Within r²SCAN, Hf4SnC2Te [P-6m2] is found to have a tin electric field gradient (V_zz) of -29.2 ×10²¹ V/m², a (V_xx − V_yy)/V_zz at the Sn site of 0.00, a carbon electric field gradient (V_zz) of 0.10 ×10²¹ V/m², a (V_xx − V_yy)/V_zz at the C site of 0.00, a tellurium electric field gradient (V_zz) of 16.4 ×10²¹ V/m² and a (V_xx − V_yy)/V_zz at the Te site of 0.00.
Within r²SCAN, La5Rh2Ga [I4/mcm] is found to have a rhodium electric field gradient (V_zz) of -4.84 ×10²¹ V/m², a (V_xx − V_yy)/V_zz at the Rh site of 0.64, a gallium electric field gradient (V_zz) of -1.99 ×10²¹ V/m², a (V_xx − V_yy)/V_zz at the Ga site of 0.00, a magnitude of e²qQ/h at the Ga site of 8.21 MHz and a highest NQR transition frequency for Ga of 4.11 MHz.
FrCuZrSe3 [Cmcm] was studied in r2SCAN+rVV10, where its zirconium electric field gradient (V_zz) equals 2.00 ×10²¹ V/m², its (V_xx − V_yy)/V_zz at the Zr site equals 0.67, its magnitude of e²qQ/h at the Zr site equals 8.53 MHz and its highest NQR transition frequency for Zr equals 2.38 MHz.
Ca7Sn3O2 [Cmmm] was studied in r²SCAN, where its oxygen electric field gradient (V_zz) equals -0.92 ×10²¹ V/m², its (V_xx − V_yy)/V_zz at the O site equals 0.50, its magnitude of e²qQ/h at the O site equals 0.571 MHz and its highest NQR transition frequency for O equals 0.164 MHz.
C7H8OS2 [Pca21] was studied in r2SCAN+rVV10, where its oxygen electric field gradient (V_zz) equals 13.5 ×10²¹ V/m², its (V_xx − V_yy)/V_zz at the O site equals 0.53, its magnitude of e²qQ/h at the O site equals 8.33 MHz and its highest NQR transition frequency for O equals 2.38 MHz.
Within r²SCAN, delafossite AgRhO2 is found to have a silver electric field gradient (V_zz) of -16.4 ×10²¹ V/m², a (V_xx − V_yy)/V_zz at the Ag site of 0.00, a rhodium electric field gradient (V_zz) of 1.06 ×10²¹ V/m², a (V_xx − V_yy)/V_zz at the Rh site of 0.00, an oxygen electric field gradient (V_zz) of 1.25 ×10²¹ V/m² and a (V_xx − V_yy)/V_zz at the O site of 0.00.
CePaS4 [I41/amd] was studied in r²SCAN, where its sulfur electric field gradient (V_zz) equals 1.89 ×10²¹ V/m², its (V_xx − V_yy)/V_zz at the S site equals 0.89, its magnitude of e²qQ/h at the S site equals 3.17 MHz and its highest NQR transition frequency for S equals 1.78 MHz.
C9H12N4S [P-1] was studied in r2SCAN+rVV10, where its sulfur electric field gradient (V_zz) equals 21.3 ×10²¹ V/m², its (V_xx − V_yy)/V_zz at the S site equals 0.77, its magnitude of e²qQ/h at the S site equals 35.8 MHz and its highest NQR transition frequency for S equals 19.6 MHz.